Simulation summary

Compound & Space group & Theory & Calculated smallest same-k valence-to-conduction gap with SOC [eV] \\
\hline
monoclinic Bi2O2Se (bismuth oxyselenide) & No. 15 & r2SCAN+rVV10 & 1.37 \\
monoclinic PbAuCl3 & No. 14 & r2SCAN+rVV10 & 2.43 \\
trigonal Ba2YSn2F11 & No. 145 & r2SCAN meta-GGA & 4.00 \\
monoclinic Bi2MgO4 & No. 12 & r2SCAN meta-GGA & 2.95 \\
monoclinic Sr2CaPbS4 & No. 10 & r2SCAN+rVV10 & 2.51 \\
tetragonal SrInAlTe4 & No. 125 & r2SCAN+rVV10 & 1.17 \\
RbBiCdTe3 & P21/m & r2SCAN+rVV10 & 1.04 \\
Tl2TiTe3O12 & C2 & r2SCAN meta-GGA & 2.72 \\